1. Pt in place of Ni at the interface of NiSi2(111) on Si(111), type A, 1.95×10¹⁴ per cm²: DFT (r2SCAN) (remark: an idealized interface; this method failed its lab check) E(Si site, interior of Si) − E(main interface site) 1.42 eV, energy for Ni-site substitution in the second NiSi<sub>2</sub> atomic layer with respect to the main interfacial site 0.00 eV, dopant energy on the Ni sublattice deep inside NiSi<sub>2</sub>, relative to the primary interface site 0.25 eV
2. F-43m ZnSe(110) on R-3m CaCN<sub>2</sub>(11-20), coincidence cell 2: r²SCAN+rVV10 with HSE06 band edges valence band offset E<sub>v</sub>(ZnSe) − E<sub>v</sub>(CaCN<sub>2</sub>) 1.12 eV, conduction band offset E<sub>c</sub>(ZnSe) − E<sub>c</sub>(CaCN<sub>2</sub>) -1.39 eV